DFT results

crystal & space group & functional & result \\
\hline
Sc4YBN6 & P3m1 & r2SCAN & volume of the unit cell 165.5 Å³; number of atoms in the cell 12; volume per atom 13.79 Å³ \\
BaLaPb$_6$ & P4/mmm & r2SCAN & unit cell volume (Z = 1) 253.8 Å³ \\